{"compound": "orthorhombic SrMg2VF8", "space_group": "Cmmm", "method": "r2SCAN+U", "bulk modulus [GPa]": 89}
{"compound": "Na5WO4N", "space_group": "Cmc21", "method": "r²SCAN", "refractive indices for light polarised (along a)": 1.734, "refractive indices for light polarised (along b)": 1.739, "refractive indices for light polarised (along c)": 1.719}